DFT results

- Sn4MnTi(20-21) surface (space group P6222, No. 180): r2SCAN meta-GGA surface energy σ 0.84 J/m²
- In2Ir(001) surface (space group Fddd, No. 70), terminated by a half layer of In, with In beneath: r2SCAN meta-GGA surface energy σ 0.94 J/m²